{"compound": "ordered Mg₀.₅Zn₀.₅O", "space_group": "No. 115", "method": "DFT (PBE)", "harmonic mean of the directional hole effective masses [m_0]": 0.807}
{"compound": "cubic NaTaO₃", "space_group": "No. 221", "system": "at 4 GPa", "method": "LDA+SOC", "remark": "doubtful", "harmonic mean of the directional hole effective masses [m_0]": 1.579}
{"compound": "antifluorite Li₂Se", "space_group": "No. 225", "system": "at 3 GPa", "method": "PBE+D3", "harmonic mean of the directional hole effective masses [m_0]": 0.545}
{"compound": "PbBr2", "space_group": "Pnma", "system": "sheet, 1 layer", "method": "rev-vdW-DF2", "remark": "doubtful", "harmonic mean of the directional hole effective masses [m_0]": 2.088}
{"compound": "cubic CaF₂", "system": "at 20 GPa", "method": "RPBE", "harmonic mean of the directional hole effective masses [m_0]": 1.830}
{"compound": "ordered Sn₀.₅Si₀.₅O₂", "space_group": "No. 82", "method": "DFT (PBEsol)", "remark": "doubtful", "harmonic mean of the directional hole effective masses [m_0]": 4.470}
{"compound": "InAl₂PAs₂", "space_group": "No. 156", "method": "PBEsol+D3(BJ)", "harmonic mean of the directional hole effective masses [m_0]": 0.193}
{"compound": "half-Heusler TiNiSn", "system": "at 2.5 GPa", "method": "WC", "harmonic mean of the directional hole effective masses [m_0]": 0.918}
{"compound": "BaPbO3", "space_group": "Imma", "system": "+1% uniaxial strain along [100], other dimensions held", "method": "GLLB-SC", "remark": "doubtful", "harmonic mean of the directional hole effective masses [m_0]": 0.726}
{"compound": "tetragonal BaO₂", "system": "at 10 GPa", "method": "PBE+D3(BJ)", "harmonic mean of the directional hole effective masses [m_0]": 2.740}
{"compound": "InB₂N₂P", "space_group": "No. 156", "method": "DFT (r2SCAN)", "harmonic mean of the directional hole effective masses [m_0]": 0.320}
{"compound": "YScN2", "space_group": "P3m1", "method": "DFT (LDA)", "harmonic mean of the directional hole effective masses [m_0]": 0.440}
{"compound": "zinc-blende BP", "space_group": "F-43m", "method": "DFT (PBEsol)", "harmonic mean of the directional hole effective masses [m_0]": 0.275}
{"compound": "Ruddlesden-Popper Sr2TiO4", "space_group": "I4/mmm", "system": "-3% biaxial strain in the (001) plane, other dimensions held", "method": "DFT (PBEsol)", "remark": "doubtful", "harmonic mean of the directional hole effective masses [m_0]": 1.348}
{"compound": "TiSiC₂", "space_group": "No. 115", "system": "on the lattice of GeSiC2", "method": "AM05", "harmonic mean of the directional hole effective masses [m_0]": 1.154}
{"compound": "zinc-blende ZnS", "space_group": "No. 216", "method": "DFT (PBEsol)", "harmonic mean of the directional hole effective masses [m_0]": 0.354, "G_VRH [GPa]": 34.54, "isotropic Young's modulus in the Voigt–Reuss–Hill (VRH) scheme [GPa]": 90.58, "C11 [GPa]": 107.8, "C12 [GPa]": 66.04, "experimental value": "hole mass = 0.59 m_e (zincblende, 300 K), shear modulus = 31.5 GPa (sphalerite, 298 K, isotropic average), Young's modulus = 74.5 GPa (Cleartran), C11 = 104.6 GPa (zincblende, 300 K), C12 = 61.3 GPa (cubic)"}
{"compound": "zinc-blende SiC", "system": "+3.6% shear strain between [001] and [110]", "method": "DFT (PBEsol)", "harmonic mean of the directional hole effective masses [m_0]": 0.514, "E_strained − E_unstrained [meV/atom]": 10.21, "τ [GPa]": 8.771, "experimental value": "unstrained SiC (3C, F-43m): hole mass = 0.45 m_e"}
{"compound": "ScYSi2O7", "space_group": "C2", "method": "DFT (PBEsol)", "remark": "doubtful", "harmonic mean of the directional hole effective masses [m_0]": 2.328}
{"compound": "BaAg₂SnS₄", "space_group": "No. 23", "method": "revPBE", "harmonic mean of the directional hole effective masses [m_0]": 0.493}
{"compound": "MgZn2O3", "space_group": "I-4m2", "method": "GLLB-SC", "harmonic mean of the directional hole effective masses [m_0]": 0.886}
{"compound": "TiSiO₄", "space_group": "No. 119", "method": "RPBE", "remark": "doubtful: the cell's symmetry or starting geometry may have kept it from a lower structure", "harmonic mean of the directional hole effective masses [m_0]": 1.677}
{"compound": "Ga3AlP4", "space_group": "P3m1", "system": "-2% uniaxial strain along [0001]", "method": "DFT (LDA)", "harmonic mean of the directional hole effective masses [m_0]": 0.268, "E_strained − E_unstrained [meV/atom]": 4.466, "tension-positive uniaxial stress [GPa]": -3.558}
{"compound": "GaVO₄", "space_group": "No. 65", "system": "at 10 GPa", "method": "DFT (PBEsol)", "harmonic mean of the directional hole effective masses [m_0]": 1.656}
{"compound": "TlCl", "space_group": "No. 225", "method": "DFT (PBE)", "harmonic mean of the directional hole effective masses [m_0]": 0.518, "experimental value": "TlCl (phase not stated): hole mass = 0.58 m_e (longitudinal, polaron mass, 100 ellipsoid, at 5 K or lower, cyclotron resonance)"}
{"compound": "Ta3NbRu4Sb4", "space_group": "P-43m", "method": "DFT (PBEsol)", "harmonic mean of the directional hole effective masses [m_0]": 0.660, "G_VRH [GPa]": 74.76, "isotropic Young's modulus in the Voigt–Reuss–Hill (VRH) scheme [GPa]": 198.6, "highest Γ-point phonon frequency of the simulation cell [cm-1]": 259.1, "mixing energy relative to TaRuSb and NbRuSb in the F-43m structure [meV/atom]": -0.800, "ν (Hill average)": 0.328}
{"compound": "AgScO₂", "space_group": "No. 194", "method": "DFT (r2SCAN)", "harmonic mean of the directional hole effective masses [m_0]": 1.599}
{"compound": "KNaTe", "space_group": "P4/nmm", "method": "r2SCAN+D3(BJ)", "harmonic mean of the directional hole effective masses [m_0]": 0.794, "G_VRH [GPa]": 10.66, "isotropic Young's modulus in the Voigt–Reuss–Hill (VRH) scheme [GPa]": 27.08, "C11 [GPa]": 36.83, "C12 [GPa]": 6.82}
{"compound": "ordered Ga₀.₅Al₀.₅N", "space_group": "No. 156", "system": "-2.4% biaxial strain in the (0001) plane", "method": "r2SCAN+D3(BJ)", "harmonic mean of the directional hole effective masses [m_0]": 0.595}
{"compound": "Pb2TiZrO6", "space_group": "Pmm2", "method": "DFT (PBE)", "remark": "doubtful", "harmonic mean of the directional hole effective masses [m_0]": 0.506}
{"compound": "rock-salt CaO", "space_group": "No. 225", "system": "-1.6% uniaxial strain along [111]", "method": "DFT (PBEsol)", "harmonic mean of the directional hole effective masses [m_0]": 0.822, "E_strained − E_unstrained [meV/atom]": 2.167, "tension-positive uniaxial stress [GPa]": -2.953}
{"compound": "NaSbN₂", "space_group": "No. 166", "method": "DFT (r2SCAN)", "harmonic mean of the directional hole effective masses [m_0]": 1.795}
{"compound": "MgZnSe2", "space_group": "P3m1", "system": "-1.5% biaxial strain in the (0001) plane, other dimensions held", "method": "DFT (LDA)", "harmonic mean of the directional hole effective masses [m_0]": 0.336, "E_strained − E_unstrained [meV/atom]": 4.869, "mean in-plane stress σ∥ (positive = tensile) [GPa]": -2.173}